First-principles data

[rVV10] α-As2Te3 [C2/m], Pb substituting for Te (site 3 of 3), 1 in 18: energy of substitution = 0.56 eV
[rMS-RPBEl] TaW3S2Se6 [P3m1], As substituting for S (site 2 of 2), 1 in 6 (remark: doubtful: it includes the strain energy of another functional's geometry): energy of substitution = 1.69 eV
[DFT (r2SCAN)] Sc4SeS3 [Pm-3m], Ti substituting for Sc (next to 6 S), 1 in 16 (remark: doubtful): energy of substitution = 1.59 eV
[hybrid DFT (HSE06)] Pd2Au2Al [No. 139], Sn(Al), 1 in 5: energy of substitution = 1.43 eV
[MACE-MPA-0 (machine-learned potential)] L21 MnCo2Si, Ge(Mn), 1 in 8: energy of substitution = 0.58 eV
[r2SCAN+SOC] K3ZrNb2O9 [P-3m1], Sb substituting for Nb, 1 in 6 (remark: doubtful: it includes the strain energy of another functional's geometry): energy of substitution = 4.87 eV
[rMS-RPBEl] L12 Pt3Ag [Pm-3m], Sr substituting for Ag, 1 in 8 (remark: doubtful: it includes the strain energy of another functional's geometry): energy of substitution = -0.07 eV
[r2SCAN+SOC] Y2Co3Ge [R-3m], Sc substituting for Y, 1 in 8: energy of substitution = -0.39 eV
[r2SCAN+SOC] ZrPd6Bi [P4/mmm], Pb substituting for Bi, 1 in 4 (remark: doubtful: it includes the strain energy of another functional's geometry): energy of substitution = -0.60 eV
[r2SCAN+SOC] Ti2InN [R-3m], Sn substituting for In, 1 in 7: energy of substitution = 0.24 eV
[DFT (LDA)] Pb7SnS8 [P4/mmm], As substituting for S (site 3 of 4), 1 in 16 (remark: doubtful: it includes the strain energy of another functional's geometry): energy of substitution = 1.79 eV
[r2SCAN+SOC] D022 vanadium trialuminide, As(V), 1 in 9: energy of substitution = 3.41 eV
[PET-MAD-S 1.6 (machine-learned potential)] Ti2TaW2N5 [No. 156], S(N) (next to 3 Ta and 3 Ti), 1 in 20: energy of substitution = 2.45 eV
[r2SCAN+SOC] In2Ga4As3Sb3 [No. 157], S(As), 1 in 9 (remark: doubtful: it includes the strain energy of another functional's geometry): energy of substitution = 0.16 eV
[DFT-PBEsol] FeCo3Ni [R3m], Ru substituting for Fe, 1 in 7: energy of substitution = 0.39 eV
[SG4] Pd4In3Al [No. 146], Cd(In), 1 in 12 (remark: doubtful: it includes the strain energy of another functional's geometry): energy of substitution = 0.60 eV
[SevenNet-l3i5 (machine-learned potential)] K2N2O5 [No. 1], Se(O) (site 2 of 5), 1 in 20: energy of substitution = 2.53 eV
[PET-MAD-S 1.6 (machine-learned potential)] La2Cu3GaGe4 [No. 115], Pb(Ge) (site 1 of 3), 1 in 16: energy of substitution = 0.86 eV
[MACE-MPA-0 (machine-learned potential)] hexagonal zinc metatitanate, Y(Ti), 1 in 8: energy of substitution = 1.36 eV
[DFT (r2SCAN)] A15 Mo3Ge [Pm-3n], Zr substituting for Mo, 1 in 24: energy of substitution = -0.51 eV
[MACE-MPA-0+D3(BJ) (machine-learned potential)] TaRuAu [No. 107], Ni(Au), 1 in 9: energy of substitution = 0.27 eV
[DFT (r2SCAN)] Ti3VO8 [P2/m], Cl substituting for O (site 4 of 4), 1 in 32: energy of substitution = 2.53 eV
[optB88-vdW] Y5Ge3 [P63/mcm], Ca substituting for Y (8-fold site), 1 in 20 (remark: doubtful: it includes the strain energy of another functional's geometry): energy of substitution = 0.26 eV
[optB86b-vdW] Cu4Zn8Sn [No. 12], Hg(Zn) (14-fold site), 1 in 16 (remark: doubtful: it includes the strain energy of another functional's geometry): energy of substitution = 0.36 eV
[hybrid DFT (HSE06)] CaPtGe [No. 157], As(Ge), 1 in 9: energy of substitution = -0.24 eV
[hybrid DFT (HSE06)] InGa4AlP6 [No. 25], Si(Ga) (site 2 of 4), 1 in 8 (remark: doubtful: it includes the strain energy of another functional's geometry): energy of substitution = 1.80 eV
[AM05] Ta4CoP [No. 124], Te(P), 1 in 4: energy of substitution = 3.67 eV
[DFT (r2SCAN)] Zr2TiC3 [No. 139], W(Ti), 1 in 5: energy of substitution = 1.39 eV
[SevenNet-l3i5 (machine-learned potential)] Ni13Au3 [No. 38], Pt(Au) (next to 2 Au and 10 Ni), 1 in 6: energy of substitution = -0.55 eV
[r2SCAN+D3(BJ)] W2MoS6 [P1], As substituting for S (site 5 of 6), 1 in 24: energy of substitution = 2.02 eV
[r2SCAN+rVV10] Pd3CuSe6 [No. 146], C(Se) (site 1 of 2), 1 in 24 (remark: doubtful: it includes the strain energy of another functional's geometry): energy of substitution = 4.09 eV
[r2SCAN+SOC] La2Pd4AgSi3 [No. 115], Sb(Si) (4-fold site), 1 in 12: energy of substitution = -0.72 eV